First-principles data

* BaZnI4 (barium zinc iodide) in I41/a, tetragonal: HSEsol theoretical direct gap Eg^dir 3.70 eV, mass per unit volume 4.98 g/cm3, formation energy with respect to competing phases 29 meV per atom